lanthanum monosilicate (C2/c), O vacancy (V_O), Wyckoff site 8f, x = 0.02, y = 0.09, z = 0.89 / r2SCAN with HSE06 band edges (remark: further charges may be stable) / charge-state transition level (+2/+1) referenced to the VBM 3.84 eV / charge-state transition level (+2/+1) under the CBM 2.44 eV / charge-state transition level (+1/0) referenced to the VBM 4.88 eV / charge-state transition level (+1/0) under the CBM 1.40 eV / charge-state transition level (0/-1) referenced to the VBM 5.83 eV / charge-state transition level (0/-1) under the CBM 0.45 eV
Mg₂GaAl₃O₈ (magnesium gallium aluminum oxide) (R3m), (10-10) in-plane biaxial strain of +2.4% / DD-RSH-CAM / theoretical E_g (direct) 6.938 eV
bcc elemental tantalum / PBEsol + SOC / TCR at room temperature 0.35 % per K / volume resistivity at 77 K 2.5 μΩ-cm / lowest 8 nm nanowire resistivity among the three axes at room temperature 19 μΩ-cm / electronic mean free path λ at room temperature weighted by contribution to the current 3.5 nm / Drude relaxation time at room temperature 4.7 fs / electronic thermal conductivity κ_e at room temperature estimated using the Wiedemann-Franz law 56 W/(m K)
hafnium(IV) selenide (R-3m) / r2SCAN+rVV10 / energy per unit area required to peel a layer from the bulk 16.6 meV Å⁻² / exfoliation energy E_exf 67 meV per atom / interlayer binding energy for an energetically more favourable stacking 18.7 meV Å⁻²
La3AgSiSe7 (P63) / r²SCAN / specific isochoric heat capacity c_v at T = 298 K 0.257 J/g·K
Ag₅F₈ (silver fluoride) (C2/m) / r²SCAN / total magnetic moment per atom 0.1 μB per atom
a-HfO₂-ZrO₂-Al₂O₃-TiO₂ (26.9 mol% ZrO₂, 10.8 mol% TiO₂ and 7.5 mol% Al₂O₃, balance HfO₂) / r2SCAN+rVV10 (remark: a learned potential made the glass) / harmonic specific heat at 500 K 0.421 J/g·K / harmonic specific heat at 600 K 0.436 J/g·K
ScMoCr4 (F-43m) / PBEsol / Hill-averaged Poisson ratio 0.339 / longitudinal sound velocity v_l (polycrystalline) 6.721 km s⁻¹ / aggregate shear-wave velocity V_S 3.320 km s⁻¹ / Debye temperature from elastic constants 467.6 K
MnAu (P4/mmm), (001) surface, ending in half a plane of Au over Mn / r²SCAN / atom-projected moment m of the Mn atoms closest to the surface 4.31 Bohr magnetons
PuNdN₂I (P2₁/m) / r²SCAN (remark: 4f levels left out) / energy above the hull (EAH) 0.0 meV per atom / D_calc 7.56 g/cm3 / net magnetic moment excluding 4f moments 0.00 μB per formula unit
In2Ga2AlN5 (I-4m2) / PBEsol (remark: without LO-TO splitting) / highest phonon wavenumber at q = 0 (without LO–TO splitting) 698 cm^-1
GaSb, N migration by the interstitial mechanism, zinc-blende, charge 0, unpaired electrons: 1 / r²SCAN (remark: The search reached its limit of time before it had tried every likely hop, so a lower path is likelier than usual; The final single points moved r2SCAN's barrier by +0.23 eV, so it depends on the k-points, or on which electronic state a run finds) / migration energy for three-dimensional diffusion 0.68 eV
Ca₂Pt₂Ga intermetallic (C2/c) / PBEsol + SOC / λ_e-ph 0.25 / partial λ of the lowest three phonon branches relative to λ_tot 13 % / superconducting critical temperature T_c 0.00 K / T_c^aniso 0.00 K / Sommerfeld constant γ including the electron-phonon factor (1 + λ) 5.1 mJ/(K² mol of formula units) / DOS at E_F summed over both spin channels 0.34 per eV per atom
CrTiWO₆ (chromium titanium tungsten oxide) (P4₂nm) / r2SCAN+U and HSE06 / largest longitudinal component of the piezoelectric stress tensor in any direction 0.60 C/m² / maximum longitudinal piezoelectric strain constant 1.1 pC/N / max. piezo charge constant d (shear mode) 1.4 pC/N / absolute hydrostatic piezoelectric constant d_h 1.9 pC/N / largest longitudinal piezoelectric voltage constant 3.7 mV m/N / max. coupling kt² 0.3 %
MgHfN₂ (magnesium hafnium nitride) (P3m1) / HSE06 / theoretical E_g (direct) 4.439 eV / Hill-averaged shear modulus G_H 76.61 GPa / Hill-averaged Young's modulus 201.9 GPa / elastic constant C11 362.5 GPa / elastic constant C12 130.6 GPa / elastic constant C13 74.69 GPa
Ag(PF6)2 (P-1) / r2SCAN+rVV10 / heat of formation -2.5 eV per atom
In₇P₂As₂Sb₃ (P1) / HSE06 / theoretical largest gap near E_F 0.211 eV / theoretical energy of the lowest unoccupied state relative to the highest occupied state 0.211 eV
NaTl₂PuI₆ (sodium thallium plutonium iodide) (R3) / r2SCAN+U / average partial charge on sodium by Bader partitioning 0.88 e / average partial charge on thallium by Bader partitioning 0.64 e / average partial charge on plutonium by Bader partitioning 1.81 e / average partial charge on iodine by Bader partitioning -0.66 e
tristrontium tellurate (R-3) / r²SCAN / compression modulus 106 GPa
spinel Rh₂MgO₄, negative charge carriers (e⁻) / HSE06 + SOC / S (300 K, doping 1e+18 cm⁻³) -588 μV/K / S (300 K, doping 1e+19 cm⁻³) -390 μV/K / S (300 K, doping 1e+20 cm⁻³) -201 μV/K / S (300 K, doping 1e+21 cm⁻³) -63 μV/K
Zr₂SeS₃ (C2/m) / r2SCAN+rVV10 / compression modulus 34 GPa
InAl₂N₃ (indium aluminum nitride) (I-4m2), uniaxially strained by +1.5% along [110] / r²SCAN / lowest zone-center optical phonon frequency (negative if imaginary) 162.8 cm^-1 / average lattice thermal conductivity at room temperature 94.34 W/(m K) / κ_L (⊥ c, 300 K) 114.7 W/(m K) / mean phonon thermal conductivity κ_ph at room temperature, excluding phonon-isotope scattering 94.95 W/(m K)
CuPt-ordered AlGaAs₂ (R3m) / r²SCAN / heat of formation -0.5 eV per atom
Y₂Hf₂N₃ (yttrium hafnium nitride) (C2/m) / r²SCAN / imaginary dielectric function ε_2 (interband only) at 3 eV 7.0 / imaginary dielectric function ε_2 (interband only) at 5 eV 5.2